First-principles data

PdTiZr (space group P4/nmm, tetragonal) / GGA-PBEsol / lowest optical phonon at the zone centre (negative if imaginary): 88.08 cm⁻¹
FeCo2Ga (space group Fm-3m), -1.5% uniaxial strain along [111] / GGA-PBEsol / lowest optical phonon at the zone centre (negative if imaginary): 219.8 cm⁻¹
Ca3Se2Te (space group P-3m1, trigonal) / PET-OMAD-S (machine-learned potential) / lowest optical phonon at the zone centre (negative if imaginary): 82.55 cm⁻¹ / mean lattice thermal conductivity at 300 K: 5.970 W/(m K) / lattice thermal conductivity across the c axis at 300 K: 6.071 W/(m K) / lattice thermal conductivity along the c axis at 300 K: 5.768 W/(m K) / mean lattice thermal conductivity at 300 K with a single isotope of each element: 6.208 W/(m K)
ordered Cd0.75Hg0.25S0.5Te0.5 (space group P3m1, trigonal), ε = +2% along [0001], all other strain components zero / Stillinger-Weber (force field) / lowest optical phonon at the zone centre (negative if imaginary): 36.15 cm⁻¹
InNaK2I4 (space group P2/m, monoclinic), -0.75% axial strain in the [010] direction / r²SCAN / lowest optical phonon at the zone centre (negative if imaginary): 28.31 cm⁻¹ / mean electronic relative permittivity: 3.477 / long-wavelength refractive index (mean over directions): 1.865
VTi2Si3 (space group Amm2, orthorhombic), at p = 8 GPa / GGA-PBEsol / lowest optical phonon at the zone centre (negative if imaginary): 162.3 cm⁻¹
SnAlAgS4 (space group I-4, tetragonal) / GGA-PBEsol / lowest optical phonon at the zone centre (negative if imaginary): 58.06 cm⁻¹ / mean electronic relative permittivity: 6.828 / long-wavelength refractive index (mean over directions): 2.613 / birefringence (extraordinary less ordinary index): -0.040
ordered LiGaS1.5Se0.5 (space group C2, monoclinic) / r²SCAN / lowest optical phonon at the zone centre (negative if imaginary): 99.39 cm⁻¹ / mean electronic relative permittivity: 4.769 / long-wavelength refractive index (mean over directions): 2.184